Computed values

r²SCAN gives BaO3 (Aea2) (at 300 K) a frequency below which heat is carried in 100 nm grains (50%) of 55 cm-1 and a frequency below which heat is carried in 100 nm grains (90%) of 101 cm-1.
r2SCAN+rVV10 predicts that BiMgY₂ (P4/mmm) has a nearest neighbours (Y–Bi) of 3.30 Å and a nearest neighbours (Y–Mg) of 3.33 Å.
optB86b-vdW gives monoclinic BiMnO₃ (C2/c) a formation energy of -1.6 eV per atom.
rVV10 predicts that cinnabar (HgS) (+0.8% biaxial strain in the (11-20) plane) has a lowest optical phonon at the zone centre (negative if imaginary) of 34.63 cm⁻¹.
r²SCAN predicts that Sc4HfIr5 (P4/mmm) has an elastic constant (C11) of 299 GPa, an elastic constant (C12) of 95.8 GPa, an elastic constant (C13) of 145 GPa, an elastic constant (C33) of 268 GPa, an elastic constant (C44) of 85.7 GPa and an elastic constant (C66) of 79.0 GPa.
r2SCAN+SOC gives Ag₂AuPt(010) surface (C2/m) (8.5 Å film) (remark: doubtful: it includes the strain energy of another functional's geometry) a surface energy of 1.3 J/m².
r²SCAN gives HfGa2 (I41/amd) a plasma energy of 4.2 eV, a root mean square Fermi speed of 0.63 ×10⁶ m/s, a coupling weighted logarithmic mean phonon energy of 14 meV, a coupling weighted root mean square phonon energy of 17 meV, a lambda times mean square phonon energy of 96 meV² and a phonon energy below which half of lambda lies of 14 meV.
r2SCAN+rVV10 gives Au₂CHgO₄ (P1) a volume of 16 Å³ per atom.
r²SCAN predicts that Si and Zn on each other's sites in Ca2AuZn4Si3 (P-4m2) (charge: 0) has an energy to exchange two nearby atoms of -0.18 eV.
r²SCAN gives Rh2AgSn (Fm-3m) a reflectance (450 nm) of 46 %, a reflectance (550 nm) of 54 %, a reflectance (633 nm) of 59 % and a reflectance (650 nm) of 59 %.
HSE gives Al₃AsPSb (Cm) (+6.75% shear strain between [010] and [001]) a lowest optical phonon at the zone centre (negative if imaginary) of 54.14 cm⁻¹.
r2SCAN+rVV10 shifted to the HSE06 gap predicts that C14H10O6U (C2/m) has an onset of direct absorption at 1 per μm of 3.48 eV, a calculated onset above band gap of 0.37 eV, an onset of direct absorption at 10 per μm of 3.82 eV, a direct absorption at 589 nm of 0.00 per μm and an efficiency of an ideal solar cell 0.5 μm thick by direct absorption of 1.9 %.
r²SCAN predicts that Cr₃RbS₃ (P6₃/m) (at 300 K) has a frequency below which heat is carried in 100 nm grains (50%) of 103 cm-1 and a frequency below which heat is carried in 100 nm grains (90%) of 197 cm-1.
r2SCAN+rVV10 predicts that Cu₂HgSe₂SiTe₂(001) surface (C2) (half a plane of Hg termination above Te, from the bulk band edges) has a surface electron affinity of 4.4 eV.
HSE06+D3(BJ) gives GaSbTe₃ (P1̄) a calculated widest gap near the Fermi level of 0.535 eV and a calculated gap between filled and empty levels of 0.535 eV.
r2SCAN+rVV10 gives MoTeSe (P63mc) a formation energy of -0.5 eV per atom.